Calculated properties

| formula | space group | system | method | remark | result |
|---|---|---|---|---|---|
| Nb2Pd3Se8 | No. 55 | arsenic substitutional on selenium (AsSe), 4g (0.03, 0.84, 0) | DFT-HSE06 | - | transition level above valence band (0/-1) 0.29 eV; transition level below conduction band (0/-1) 0.72 eV |
| Ag2GaBS4 | No. 82 | silver vacancy (VAg), 2c position, (x, y, z) = (0, 0.5, 0.25) | r2SCAN with HSE06 band edges | - | transition level above valence band (0/-1) 0.14 eV; transition level below conduction band (0/-1) 2.68 eV |
| BiSb3O9 | No. 11 | nickel substitutional on antimony (NiSb), 4f position, fractional coordinates 0.47, 0.01, 0.7 | r2SCAN with HSE06 band edges | - | transition level above valence band (-2/-3) 2.53 eV; transition level below conduction band (-2/-3) 1.15 eV |
| 2H-molybdenum disulfide | - | molybdenum vacancy (VMo) | DFT-HSE06 | v_Mo(-3) may not be converged | transition level above valence band (-2/-3) 1.42 eV; transition level below conduction band (-2/-3) 0.02 eV |
| YF3 | P63/m | interstitial F | DFT-HSE06 | - | transition level above valence band (+1/0) 1.06 eV; transition level below conduction band (+1/0) 9.37 eV; transition level above valence band (0/-1) 4.18 eV; transition level below conduction band (0/-1) 6.25 eV |
| NaCl-type strontium selenide | - | arsenic substitutional on selenium (AsSe) | r2SCAN+rVV10 with HSE06 band edges | - | transition level above valence band (+1/0) 0.44 eV; transition level below conduction band (+1/0) 2.62 eV; transition level above valence band (0/-1) 1.27 eV; transition level below conduction band (0/-1) 1.80 eV |
| ordered Mg0.25Zn0.75S | No. 121 | aluminum substitutional on zinc (AlZn), site 2b, x/a = 0, y/b = 0, z/c = 0.5 | DFT-HSE06 | - | transition level above valence band (+1/0) 3.57 eV; transition level below conduction band (+1/0) 0.05 eV |
| ordered Hg0.75Cd0.25S | No. 121 | indium substitutional on cadmium (InCd) | r2SCAN+rVV10 with HSE06 band edges | Its formation energy is below zero at every Fermi level, so either the crystal takes up this defect in bulk, or a competing phase that would limit it isn't listed | transition level above valence band (+1/0) 0.82 eV; transition level below conduction band (+1/0) 0.00 eV |
| Sr2Sb2O2Se3 | No. 12 | fluorine substitutional on oxygen (FO) | r2SCAN with HSE06 band edges | By its imaginary polar vibration the perfect crystal would distort at 0 K, and these numbers are for the undistorted form | transition level above valence band (+1/0) 0.81 eV; transition level below conduction band (+1/0) 0.35 eV; transition level above valence band (0/-1) 0.93 eV; transition level below conduction band (0/-1) 0.23 eV |
| scheelite-type yttrium orthovanadate | No. 88 | magnesium substitutional on yttrium (Mg_Y) | DD-RSH-CAM | further charges may be stable | transition level above valence band (0/-1) 1.59 eV; transition level below conduction band (0/-1) 4.12 eV |
| CdAlSbTe | No. 160 | silicon substitutional on aluminum (SiAl) | DD-RSH-CAM | - | transition level above valence band (+1/0) 1.64 eV; transition level below conduction band (+1/0) 0.34 eV; transition level above valence band (0/-1) 1.82 eV |
| Hg2As3Br | No. 15 | selenium substitutional on bromine (SeBr) | DFT-HSE06 | - | transition level above valence band (+1/-1) 0.65 eV; transition level below conduction band (+1/-1) 0.81 eV |